DFT results

Formula; Symmetry; System; experimental value; Method; Remark; Result
Cr4Rh4Pt5; I4/m; -; -; r²SCAN; -; "n(Cr 3d) per atom summed over filled states 4.9; occupied Cr 3d band center relative to the Fermi level -2.10 eV; n(Rh 4d) per atom summed over filled states 8.2; occupied Rh 4d band center relative to the Fermi level -2.74 eV; n(Pt 5d) per atom summed over filled states 8.9; occupied Pt 5d band center relative to the Fermi level -3.88 eV"
Au2In2Se3S; Pm; -; -; PBEsol+D3(BJ); doubtful: it relaxed to a cell whose proportions differ from the given one's by over 8%; lowest ω_opt(Γ) (< 0 if imaginary) 34.02 cm-1
alpha-quartz silicon(IV) oxide; -; oxygen vacancy; -; HSE; at or just beyond a band edge in HSE06; "(-/2-) level relative to the valence band maximum 8.12 eV; (-/2-) level's depth below the conduction band minimum -0.34 eV"
8H-carborundum; -; -2.4% (11-20) biaxial strain; unstrained SiC (3C, F-43m): smallest direct gap = 6.0 eV (298 K); DD-PBE0; -; calculated direct band gap 3.782 eV